InGaZnO4 in P2/m, interstitial F next to interstitial F, an ordered alloy; DFT-HSE06 (remark: F_i can rearrange into a lower defect); binding energy (positive if they attract) (F_i(0) + F_i(0) → F_i–F_i(0)): 2.57 eV; binding energy (positive if they attract) (F_i(-1) + F_i(-1) → F_i–F_i(-2)): 0.48 eV
diamond cubic Si in Fd-3m, Sn-N pair (Sn_Si–N_i); DFT-r2SCAN; binding energy (positive if they attract) (Sn_Si(0) + N_i(+1) → Sn_Si–N_i(+1)): 0.53 eV; binding energy (positive if they attract) (Sn_Si(0) + N_i(0) → Sn_Si–N_i(0)): 0.40 eV; binding energy (positive if they attract) (Sn_Si(0) + N_i(-1) → Sn_Si–N_i(-1)): 0.17 eV
β-Si3N4, C-Hf pair (CSi–HfSi); DFT-r2SCAN; binding energy (positive if they attract) (C_Si(+1) + Hf_Si(0) → C_Si–Hf_Si(+1)): 1.02 eV; binding energy (positive if they attract) (C_Si(0) + Hf_Si(0) → C_Si–Hf_Si(0)): 0.81 eV; binding energy (positive if they attract) (C_Si(-1) + Hf_Si(0) → C_Si–Hf_Si(-1)): 1.53 eV; binding energy (positive if they attract) (C_Si(-2) + Hf_Si(0) → C_Si–Hf_Si(-2)): 1.88 eV; binding energy (positive if they attract) (C_Si(-2) + Hf_Si(-1) → C_Si–Hf_Si(-3)): 1.96 eV
h-BN in P6_3/mmc, Al-vacancy pair (AlB–VN); DFT-r2SCAN (remark: Al_B–v_N(-1) has rearranged away from the named sites); binding energy (positive if they attract) (Al_B(0) + v_N(-1) → Al_B–v_N(-1)): 3.27 eV
ordered Hf0.5Zr0.5O2 in Pc, Ga-Y pair (GaHf–YHf), modeled as an ordered alloy; DFT-HSE06 (remark: the host may rearrange around Ga_Hf–Y_Hf(0)); binding energy (positive if they attract) (between neutral defects): 0.60 eV
zinc-blende SiGe in F-43m, C on Si's site next to a vacancy of Ge, an ordered alloy; DFT-HSE06 (remark: C_Si–v_Ge(0) can rearrange into a lower defect; C_Si(0) can rearrange into a lower defect; v_Ge(0) can rearrange into a lower defect); binding energy (positive if they attract) (Fermi level at the valence band's top): 0.27 eV; binding energy (positive if they attract) (between neutral defects): 0.27 eV
cubic In2O3, C-Zr pair (CO–ZrIn); DFT-HSE06 (remark: C_O–Zr_In(+7) may not be converged; C_O(+6) may not be converged); binding energy (positive if they attract) (C_O(+6) + Zr_In(+1) → C_O–Zr_In(+7)): -2.27 eV
monoclinic HfO2 in P21/c, F on O's site next to Mg on Hf's site; DFT-HSE06; binding energy (positive if they attract) (Fermi level at mid-gap): 1.04 eV; binding energy (positive if they attract) (Fermi level at the conduction band's bottom): 0.83 eV; binding energy (positive if they attract) (between neutral defects): 4.67 eV
CuAu-I ordered In0.5Ga0.5As, Si-vacancy pair (SiIn–VAs), modeled as an ordered alloy; DFT-HSE06 (remark: the host may rearrange around Si_In–v_As(0)); binding energy (positive if they attract) (Si_In(+1) + v_As(+1) + 2 e⁻ → Si_In–v_As(0)): -0.33 eV
zinc blende ZnS, Al-H pair (Al_Zn–H_i); DFT-r2SCAN; binding energy (positive if they attract) (Al_Zn(+1) + H_i(+1) → Al_Zn–H_i(+2)): -0.54 eV; binding energy (positive if they attract) (Al_Zn(+1) + H_i(-1) → Al_Zn–H_i(0)): 1.08 eV
wurtzite GaN in P6_3mc, Al-Al pair (AlGa–AlGa); DFT-r2SCAN; binding energy (positive if they attract) (Al_Ga(0) + Al_Ga(0) → Al_Ga–Al_Ga(0)): 0.00 eV
rock salt MgO, Sc-Sc pair (ScMg–ScMg); DFT-HSE06; binding energy (positive if they attract) (Sc_Mg(+1) + Sc_Mg(+1) → Sc_Mg–Sc_Mg(+2)): -0.49 eV; binding energy (positive if they attract) (Sc_Mg(0) + Sc_Mg(+1) → Sc_Mg–Sc_Mg(+1)): 0.66 eV; binding energy (positive if they attract) (Sc_Mg(0) + Sc_Mg(0) → Sc_Mg–Sc_Mg(0)): 0.87 eV
zinc blende ZnSe in F-43m, Li-vacancy pair (LiZn–VZn); DFT-HSE06 (remark: Li_Zn–v_Zn can rearrange into a lower defect; the host may rearrange around v_Zn(+1)); binding energy (positive if they attract) (Fermi level at the valence band's top): 0.65 eV
4H-SiC, substitutional Ga on the Si site neighboring substitutional vanadium on the Si site; DFT-HSE06; binding energy (positive if they attract) (Fermi level at the valence band's top): 0.40 eV; binding energy (positive if they attract) (Fermi level at mid-gap): 0.14 eV; binding energy (positive if they attract) (Fermi level at the conduction band's bottom): -0.48 eV; binding energy (positive if they attract) (between neutral defects): 1.48 eV
monoclinic ZrO2, C-Hf pair (CO–HfZr); DFT-r2SCAN (remark: C_O–Hf_Zr(+6) may not be converged; C_O(+6) may not be converged); binding energy (positive if they attract) (C_O(+6) + Hf_Zr(0) → C_O–Hf_Zr(+6)): 0.07 eV
α-Al2O3 in R-3c, N on O's site next to Zr on Al's site; PBE0 (remark: N_O–Zr_Al(+4) may not be converged; the host may rearrange around N_O–Zr_Al(+4)); binding energy (positive if they attract) (N_O(+3) + Zr_Al(+1) → N_O–Zr_Al(+4)): -0.42 eV
cubic Y2O3 in Ia-3, F on O's site next to Zr on Y's site; PBE0; binding energy (positive if they attract) (F_O(+1) + Zr_Y(+1) → F_O–Zr_Y(+2)): -0.40 eV; binding energy (positive if they attract) (F_O(0) + Zr_Y(+1) → F_O–Zr_Y(+1)): 0.15 eV; binding energy (positive if they attract) (F_O(-1) + Zr_Y(+1) → F_O–Zr_Y(0)): 0.50 eV; binding energy (positive if they attract) (F_O(-1) + Zr_Y(0) → F_O–Zr_Y(-1)): 0.36 eV; binding energy (positive if they attract) (F_O(-1) + Zr_Y(-1) → F_O–Zr_Y(-2)): 0.15 eV
β-Ga2O3 in C2/m, S on O's site next to Ti on Ga's site; DFT-r2SCAN; binding energy (positive if they attract) (S_O(+2) + Ti_Ga(+1) → S_O–Ti_Ga(+3)): -0.83 eV; binding energy (positive if they attract) (S_O(0) + Ti_Ga(+1) → S_O–Ti_Ga(+1)): -0.31 eV; binding energy (positive if they attract) (S_O(0) + Ti_Ga(0) → S_O–Ti_Ga(0)): -0.16 eV
wurtzite AlN in P63mc, Mg on Al's site next to Zn on Al's site; PBE0; binding energy (positive if they attract) (Mg_Al(0) + Zn_Al(+1) → Mg_Al–Zn_Al(+1)): 0.17 eV; binding energy (positive if they attract) (Mg_Al(0) + Zn_Al(0) → Mg_Al–Zn_Al(0)): 0.13 eV; binding energy (positive if they attract) (Mg_Al(-1) + Zn_Al(0) → Mg_Al–Zn_Al(-1)): 0.21 eV; binding energy (positive if they attract) (Mg_Al(-1) + Zn_Al(-1) → Mg_Al–Zn_Al(-2)): -0.62 eV
rutile GeO2 in P42/mnm, vacancy of Ge next to interstitial H; DFT-r2SCAN (remark: v_Ge–H_i can rearrange into a lower defect; v_Ge can rearrange into a lower defect); binding energy (positive if they attract) (v_Ge(-3) + H_i(+1) → v_Ge–H_i(-2)): 3.10 eV
cubic Sc2O3 in Ia-3, F-H pair (F_O–H_i); PBE0; binding energy (positive if they attract) (F_O(+1) + H_i(+1) → F_O–H_i(+2)): -0.17 eV; binding energy (positive if they attract) (F_O(+1) + H_i(-1) → F_O–H_i(0)): 0.43 eV; binding energy (positive if they attract) (F_O(0) + H_i(-1) → F_O–H_i(-1)): 0.18 eV; binding energy (positive if they attract) (F_O(-1) + H_i(-1) → F_O–H_i(-2)): -0.04 eV
C in Fd-3m, B on C's site next to N on C's site; DFT-HSE06; binding energy (positive if they attract) (Fermi level at the valence band's top): 2.25 eV; binding energy (positive if they attract) (Fermi level at mid-gap): 2.25 eV; binding energy (positive if they attract) (Fermi level at the conduction band's bottom): 0.19 eV; binding energy (positive if they attract) (between neutral defects): 5.68 eV
diamond-cubic Ge, As-B pair (AsGe–BGe); DFT-r2SCAN; binding energy (positive if they attract) (As_Ge(+1) + B_Ge(-1) → As_Ge–B_Ge(0)): 0.23 eV
quartz (SiO2) in P3_221, C-vacancy pair (CSi–VO); DFT-HSE06 (remark: some electrons of C_Si–v_O(-3) may be the host's own; C_Si–v_O(-3) may not be converged; some electrons of C_Si(-2) may be the host's own; the host may rearrange around C_Si(-2)); binding energy (positive if they attract) (C_Si(-2) + v_O(-1) → C_Si–v_O(-3)): 1.63 eV
zircon-type HfSiO4, P-vacancy pair (PSi–VSi); DFT-r2SCAN (remark: P_Si–v_Si can rearrange into a lower defect; v_Si can rearrange into a lower defect); binding energy (positive if they attract) (P_Si(+1) + v_Si(-1) → P_Si–v_Si(0)): 0.34 eV
zinc-blende GaAs in F-43m, Mg on Ga's site next to Mg on Ga's site; DFT-HSE06; binding energy (positive if they attract) (Fermi level at the valence band's top): -0.28 eV; binding energy (positive if they attract) (Fermi level at mid-gap): -0.28 eV; binding energy (positive if they attract) (Fermi level at the conduction band's bottom): -0.28 eV; binding energy (positive if they attract) (between neutral defects): -0.28 eV
cubic CaF2, O-Y pair (OF–YCa); PBE0 (remark: the host may rearrange around O_F–Y_Ca(+2); the host may rearrange around O_F(+1)); binding energy (positive if they attract) (O_F(+1) + Y_Ca(+1) → O_F–Y_Ca(+2)): -0.45 eV
α-SnO in P4/nmm, K on Sn's site next to N on O's site; DFT-HSE06; binding energy (positive if they attract) (Fermi level at the valence band's top): -0.84 eV; binding energy (positive if they attract) (Fermi level at mid-gap): -0.84 eV; binding energy (positive if they attract) (Fermi level at the conduction band's bottom): -0.84 eV; binding energy (positive if they attract) (between neutral defects): -0.84 eV
sinoite (Si2N2O), O-vacancy pair (ON–VSi); DFT-HSE06 (remark: O_N–v_Si(-3) may not be converged; O_N–v_Si can rearrange into a lower defect; some electrons of O_N(-3) may be the host's own; v_Si(-4) may not be converged; v_Si can rearrange into a lower defect); binding energy (positive if they attract) (Fermi level at the conduction band's bottom): 0.61 eV
zinc-blende InP in F-43m, Mg on In's site next to a vacancy of In; DFT-HSE06 (remark: Mg_In–v_In can rearrange into a lower defect; v_In can rearrange into a lower defect); binding energy (positive if they attract) (Fermi level at the conduction band's bottom): -0.77 eV